{"compound": "CaBiO2Cl", "space_group": "P2_1/m", "system": "T/K = 600", "method": "r2SCAN meta-GGA", "3rd-order/2nd-order force ratio in percent for thermal displacements with classical statistics": 25, "four-phonon scattering as a percentage of all scattering of heat-carrying phonons": 16, "coherences' conductivity κ_C as a percentage of total lattice thermal conductivity": 18}
{"compound": "ScWMoO6", "space_group": "P-31c", "system": "T/K = 600", "method": "r2SCAN+U", "3rd-order/2nd-order force ratio in percent for thermal displacements with classical statistics": 20, "four-phonon scattering as a percentage of all scattering of heat-carrying phonons": 7, "coherences' conductivity κ_C as a percentage of total lattice thermal conductivity": 11}
{"compound": "Mg3Ga2Se6", "space_group": "R3", "system": "at 300 K", "method": "r2SCAN+rVV10", "3rd-order/2nd-order force ratio in percent for thermal displacements with classical statistics": 20, "four-phonon scattering as a percentage of all scattering of heat-carrying phonons": 8, "coherences' conductivity κ_C as a percentage of total lattice thermal conductivity": 2}
{"compound": "Nd2HfS5", "space_group": "Pnma", "system": "T/K = 300", "method": "r2SCAN meta-GGA", "3rd-order/2nd-order force ratio in percent for thermal displacements with classical statistics": 15, "four-phonon scattering as a percentage of all scattering of heat-carrying phonons": 3, "coherences' conductivity κ_C as a percentage of total lattice thermal conductivity": 9}